Task: estimate the rVV10 result for PtHfS4 [P-3m1, No. 164].
Answer: unit cell volume (Z = 1) 126.6 Å³

Task: estimate the LDA result for Cd2PbSeTe2 [I4/mmm, No. 139].
Answer: unit cell volume (Z = 2) 319.9 Å³